Compound  Symmetry  Method  Result
Al₃Ge₂MnTi₃  P-62m, No. 189  r2SCAN  electrons per atom (filled shells, Ti 3d) 2.9; band centre from the Fermi level (filled shells, Ti 3d) -2.03 eV; electrons per atom (filled shells, Mn 3d) 6.1; band centre from the Fermi level (filled shells, Mn 3d) -1.95 eV; electrons per atom (filled shells, Al 3p) 2.3; band centre from the Fermi level (filled shells, Al 3p) -4.22 eV
BCsFeO₁₁P₃  Pnma, No. 62  r2SCAN+U  electrons per atom (filled shells, Cs 5p) 6.0; band centre from the valence band top (filled shells, Cs 5p) -5.92 eV; electrons per atom (filled shells, Fe 3d) 5.6; band centre from the valence band top (filled shells, Fe 3d) -5.68 eV; electrons per atom (filled shells, B 2p) 1.1; band centre from the valence band top (filled shells, B 2p) -6.87 eV
I₆InNaPb₂  R3, No. 146  r2SCAN+rVV10  electrons per atom (filled shells, I 5p) 5.3; band centre from the valence band top (filled shells, I 5p) -2.14 eV
Ag₂AuGaY₄  R-3m, No. 166  r2SCAN  electrons per atom (filled shells, Y 4d) 2.1; band centre from the Fermi level (filled shells, Y 4d) -2.18 eV; electrons per atom (filled shells, Ag 4d) 9.7; band centre from the Fermi level (filled shells, Ag 4d) -5.29 eV; electrons per atom (filled shells, Au 5d) 9.5; band centre from the Fermi level (filled shells, Au 5d) -5.05 eV
AgMg₅Y  Cmcm, No. 63  r2SCAN  electrons per atom (filled shells, Y 4d) 2.7; band centre from the Fermi level (filled shells, Y 4d) -1.48 eV; electrons per atom (filled shells, Ag 4d) 9.8; band centre from the Fermi level (filled shells, Ag 4d) -5.53 eV
GeInMg₂  P2₁/m, No. 11  r2SCAN  electrons per atom (filled shells, In 5s) 1.4; band centre from the Fermi level (filled shells, In 5s) -5.47 eV; electrons per atom (filled shells, In 5p) 2.5; band centre from the Fermi level (filled shells, In 5p) -3.38 eV; electrons per atom (filled shells, Ge 4s) 1.6; band centre from the Fermi level (filled shells, Ge 4s) -8.60 eV
O₅SeW  Cc, No. 9  r2SCAN  electrons per atom (filled shells, W 5d) 3.1; band centre from the valence band top (filled shells, W 5d) -4.25 eV; electrons per atom (filled shells, Se 4p) 2.0; band centre from the valence band top (filled shells, Se 4p) -4.80 eV; electrons per atom (filled shells, O 2p) 4.8; band centre from the valence band top (filled shells, O 2p) -2.65 eV
TiMoAs2  P-3m1  r2SCAN  electrons per atom (filled shells, Ti 3d) 3.1; band centre from the Fermi level (filled shells, Ti 3d) -2.00 eV; electrons per atom (filled shells, Mo 4d) 5.4; band centre from the Fermi level (filled shells, Mo 4d) -2.77 eV; electrons per atom (filled shells, As 4s) 1.5; band centre from the Fermi level (filled shells, As 4s) -11.75 eV
Cl₆MgNaNp  P-31c, No. 163  r2SCAN+U  electrons per atom (filled shells, Np 6d) 1.6; electrons per atom (filled shells, Np 5f) 4.2; band centre from the valence band top (filled shells, Np 5f) -0.19 eV; electrons per atom (filled shells, Cl 3p) 5.6; band centre from the valence band top (filled shells, Cl 3p) -3.11 eV
Br₆RbSnTm  P312, No. 149  r2SCAN+rVV10  electrons per atom (filled shells, Rb 4p) 6.0; band centre from the valence band top (filled shells, Rb 4p) -9.88 eV; electrons per atom (filled shells, Tm 5d) 1.7; electrons per atom (filled shells, Sn 5s) 2.0; band centre from the valence band top (filled shells, Sn 5s) -4.65 eV; electrons per atom (filled shells, Sn 5p) 1.4
CuFe₄Zn₄  I4/mmm, No. 139  r2SCAN  electrons per atom (filled shells, Fe 3d) 6.8; band centre from the Fermi level (filled shells, Fe 3d) -2.65 eV; electrons per atom (filled shells, Cu 3d) 9.8; band centre from the Fermi level (filled shells, Cu 3d) -3.34 eV; electrons per atom (filled shells, Zn 3d) 10; band centre from the Fermi level (filled shells, Zn 3d) -7.61 eV
As₃Ba₂GePd₄  P-4m2, No. 115  r2SCAN  electrons per atom (filled shells, Ba 5p) 6.0; band centre from the Fermi level (filled shells, Ba 5p) -13.18 eV; electrons per atom (filled shells, Pd 4d) 9.3; band centre from the Fermi level (filled shells, Pd 4d) -3.20 eV; electrons per atom (filled shells, Ge 4s) 1.6; band centre from the Fermi level (filled shells, Ge 4s) -8.21 eV
praseodymium formate  R3m, No. 160  r2SCAN  electrons per atom (filled shells, Pr 5d) 1.1; band centre from the valence band top (filled shells, Pr 5d) -3.61 eV; electrons per atom (filled shells, H 1s) 0.8; band centre from the valence band top (filled shells, H 1s) -5.38 eV; electrons per atom (filled shells, C 2p) 1.9; band centre from the valence band top (filled shells, C 2p) -5.70 eV
EuGaRu  P4/nmm, No. 129  r2SCAN  electrons per atom (filled shells, Ga 4s) 1.1; band centre from the Fermi level (filled shells, Ga 4s) -6.60 eV; electrons per atom (filled shells, Ga 4p) 2.0; band centre from the Fermi level (filled shells, Ga 4p) -2.37 eV
Au₆Ba₂MgSi  R-3m, No. 166  r2SCAN  electrons per atom (filled shells, Ba 5p) 6.0; band centre from the Fermi level (filled shells, Ba 5p) -14.23 eV; electrons per atom (filled shells, Au 5d) 9.8; band centre from the Fermi level (filled shells, Au 5d) -4.81 eV; electrons per atom (filled shells, Si 3p) 3.3; band centre from the Fermi level (filled shells, Si 3p) -4.26 eV
K2CaAs2O7  P21/c  r2SCAN  electrons per atom (filled shells, K 3p) 6.0; band centre from the valence band top (filled shells, K 3p) -11.09 eV; electrons per atom (filled shells, As 4s) 0.5; band centre from the valence band top (filled shells, As 4s) -7.77 eV; electrons per atom (filled shells, As 4p) 1.2; band centre from the valence band top (filled shells, As 4p) -4.05 eV